First-principles data

RaN2 (C2/c) by PBEsol => unit cell volume 232.4 Å³, number of atoms in the cell 12
C10H17O2PS (C2) by r²SCAN+rVV10 => unit cell volume 1112 Å³, number of formula units Z 4, volume per atom 8.970 Å³
rock salt BiSe by PW91 => unit cell volume (Z = 4) 233.2 Å³, volume per atom 29.15 Å³
Heusler Ni2TiAl by PBEsol => unit cell volume (16 atoms) 197.9 Å³, volume per atom 12.37 Å³
Hg2Nb2O6Se (Fd-3m) by r2SCAN => unit cell volume (Z = 8) 1274 Å³
Ba(IO3)2·H2O (C2/c) by r²SCAN+rVV10 => unit cell volume 696.0 Å³, number of formula units Z 4
AuGe (Pmma) by r2SCAN => unit cell volume 491.0 Å³, number of atoms in the cell 24
AcP (P63/mmc) by r2SCAN => unit cell volume (16 atoms) 504.8 Å³
GaAlP2 (P-4m2) by optB88-vdW => unit cell volume 84.86 Å³, number of formula units Z 1
NaInSe (Cmcm) by r2SCAN => unit cell volume (12 atoms) 328.9 Å³, volume per atom 27.41 Å³
Ni6BSn2 (Fm-3m) by MACE-MPA-0 (machine-learned potential) => unit cell volume (36 atoms) 441.9 Å³
CdPo (F-43m) by PET-MAD-S 1.6 (machine-learned potential) => unit cell volume 304.0 Å³, number of formula units Z 4, volume per atom 38.00 Å³